First-principles data

According to PBEsol+SOC, PbCs2H4 (I4/mmm, no. 139) has a cell volume (Z = 2) of 317.2 Å³.
At the MACE-MPA-0 (machine-learned potential) level, VKCl3 (P6_3/mmc, no. 194) (remark: not the ground state) shows a cell volume V (10 atoms) of 254.4 Å³.
At the r2SCANh level, Ag2AlGaSSe3 (P1) shows a volume of the unit cell of 190.0 Å³ and a number of atoms in the cell of 8.
According to MACE-MPA-0 (machine-learned potential), Cd2MgTe3 (Pm, no. 6) has a cell volume V (Z = 2) of 434.0 Å³.
According to r2SCAN+rVV10, Sn3NaSbTe5 (R3m, no. 160) has a cell volume (hexagonal axes) of 953.7 Å³ and a number of formula units Z of 3.
At the CAM-B3LYP level, Zn2MgS3 (P3m1, no. 156) shows a volume of the unit cell of 250.4 Å³ and a number of atoms in the cell of 12.
According to r2SCAN+rVV10, ScZnLuTe4 (C2/m, no. 12) has a cell volume V (Z = 4) of 855.7 Å³.
According to MS2, beta-Si3N4 (P63/m) has a volume of the unit cell of 145.2 Å³ and a number of formula units Z of 2.
At the GGA-PBEsol level, Y3LaSr3O9 (R3, no. 146) shows a unit cell volume (hexagonal axes, Z = 3) of 787.8 Å³.
According to RPBE, Heusler InCu2Lu (Fm-3m, no. 225) has a unit cell volume (Z = 4) of 292.9 Å³.
According to PET-OMat-S (machine-learned potential), La2CaP (R-3m, no. 166) has a conventional cell volume (hexagonal axes) of 441.7 Å³ and a number of formula units Z of 3.
At the r2SCAN+U level, PdFe3F12 (C2/c, no. 15) shows a cell volume (64 atoms) of 806.4 Å³ and a volume per atom of 12.60 Å³.
According to DFT-LDA, Al5Nb3 (P4/mmm, no. 123) has a unit cell volume (Z = 1) of 125.6 Å³.
According to GGA-PBEsol, Ga3RhLa (I4mm, no. 107) has a conventional cell volume of 192.8 Å³ and a number of formula units Z of 2.
At the HSE06 hybrid DFT level, AuCuPd2Ba4P4 (Imm2, no. 44) shows a volume of the unit cell of 586.6 Å³, a number of formula units Z of 2 and a volume per atom of 24.44 Å³.
At the r2SCAN meta-GGA level, Ru2YP2 (I4/mmm, no. 139) shows a conventional cell volume (10 atoms) of 155.5 Å³.